Calculated properties

tetragonal CrIn (P4/nmm, No. 129) by PBEsol (remark: not the ground state; doubtful) → unit-cell volume (4 atoms) 67.13 Å³